Simulation summary

crystal	symmetry	system	method	result
orthorhombic VZn<sub>2</sub> intermetallic	Cmcm	-	r²SCAN	E above hull 43 meV per atom; cohesive energy 2.61 eV/atom; density of states at the Fermi level 0.36 per eV per atom; Sommerfeld constant without mass enhancement 2.52 mJ/(mol K²); mass density 7.22 g cm⁻³
K3SbSe3	P213	-	r2SCAN+rVV10	heat capacity at constant volume (50 K) 86.8 J/(mol K); heat capacity at constant volume (100 K) 138.6 J/(mol K); heat capacity at constant volume (200 K) 163.8 J/(mol K); heat capacity at constant volume (298 K) 169.4 J/(mol K); heat capacity at constant volume (600 K) 173.6 J/(mol K); heat capacity at constant volume (1000 K) 174.3 J/(mol K)
Zr5TiIn3	P63/mcm	-	r²SCAN	E above hull 21 meV per atom; cohesive energy 4.79 eV/atom; density of states at the Fermi level 0.83 per eV per atom; Sommerfeld constant without mass enhancement 17.55 mJ/(mol K²); mass density 7.13 g cm⁻³
tetragonal HfZrCu<sub>2</sub> intermetallic	P4mm	-	r2SCAN, quasi-harmonic to first order, at constant pressure, with the electrons' part, if any	heat capacity at constant pressure at room temperature (r2SCAN) 98.8 J/(mol K)
tetragonal strontium diazenide (SrN2)	I4/mmm	-	r²SCAN	heat capacity at constant volume (50 K) 12.3 J/(mol K); heat capacity at constant volume (100 K) 33.0 J/(mol K); heat capacity at constant volume (200 K) 53.7 J/(mol K); heat capacity at constant volume (298 K) 60.6 J/(mol K); heat capacity at constant volume (600 K) 68.4 J/(mol K); heat capacity at constant volume (1000 K) 72.0 J/(mol K)
monoclinic VSnS<sub>2</sub>Se<sub>2</sub>	P2/m	-	PBEsol+DMFT	electronic specific heat coefficient 14.934 mJ/(mol K²)
tetragonal Cu<sub>2</sub>SiSe<sub>4</sub>	I-42m	+0.8% isotropic strain within the (110) plane	PBEsol+DMFT	electronic specific heat coefficient 13.811 mJ/(mol K²)
GaRhF6	R-3	-	r²SCAN	heat capacity at constant volume (50 K) 20.8 J/(mol K); heat capacity at constant volume (100 K) 66.4 J/(mol K); heat capacity at constant volume (200 K) 129.6 J/(mol K); heat capacity at constant volume (298 K) 159.2 J/(mol K); heat capacity at constant volume (600 K) 188.0 J/(mol K); heat capacity at constant volume (1000 K) 195.2 J/(mol K)
tetragonal barium ruthenium phosphide (BaRuP)	P4/nmm	(101) slab, 7.4 Å thick	PBEsol+DMFT	electronic specific heat coefficient 3.006 mJ/(mol K²)
CsNiF3	R-3m	-	r2SCAN+U	heat capacity at constant volume (50 K) 30.0 J/(mol K); heat capacity at constant volume (100 K) 63.5 J/(mol K); heat capacity at constant volume (200 K) 98.5 J/(mol K); heat capacity at constant volume (298 K) 111.5 J/(mol K); heat capacity at constant volume (600 K) 121.0 J/(mol K); heat capacity at constant volume (1000 K) 123.5 J/(mol K)
rhombohedral Ti<sub>3</sub>Zn<sub>4</sub> intermetallic	R-3	-	r²SCAN	E above hull 84 meV per atom; cohesive energy 3.04 eV/atom; density of states at the Fermi level 0.56 per eV per atom; Sommerfeld constant without mass enhancement 9.24 mJ/(mol K²); mass density 6.38 g cm⁻³
rhombohedral CdAlSbTe	R3m	-	PBEsol	lowest zone-centre optic mode frequency (negative when imaginary) 35.60 cm^-1; average linear CTE at room temperature 5.185 ×10⁻⁶ K⁻¹; Gruneisen gamma at room temperature 0.588; isobaric heat capacity C<sub>p</sub> at room temperature 94.72 J/(mol K); absolute entropy at 298.15 K 159.96 J/(mol K)
tetragonal LaAuBi<sub>2</sub> intermetallic	P4/nmm	-	r2SCAN+rVV10	E above hull 54 meV per atom; cohesive energy 4.02 eV/atom; density of states at the Fermi level 0.37 per eV per atom; Sommerfeld constant without mass enhancement 3.52 mJ/(mol K²); mass density 11.32 g cm⁻³; ΔH<sub>f</sub> (incl. SOC) -0.721 eV/atom
cubic Tm<sub>3</sub>Ni<sub>6</sub>Al<sub>2</sub> intermetallic	Im-3m	-	r²SCAN	E above hull 0.0 meV per atom; density of states at the Fermi level 0.49 per eV per atom; Sommerfeld constant without mass enhancement 12.8 mJ/(mol K²); mass density 8.98 g cm⁻³
orthorhombic Ag<sub>5</sub>AuZn<sub>6</sub> intermetallic	Immm	-	r²SCAN	E above hull 14 meV per atom; cohesive energy 2.29 eV/atom; density of states at the Fermi level 0.22 per eV per atom; Sommerfeld constant without mass enhancement 6.2 mJ/(mol K²); mass density 10.07 g cm⁻³; ΔH<sub>f</sub> (incl. SOC) -0.076 eV/atom
tetragonal TiPd<sub>12</sub>Cu<sub>3</sub> intermetallic	P4/mmm	-	r²SCAN	E above hull 30 meV per atom; cohesive energy 4.32 eV/atom; density of states at the Fermi level 0.96 per eV per atom; Sommerfeld constant without mass enhancement 36.3 mJ/(mol K²); mass density 10.99 g cm⁻³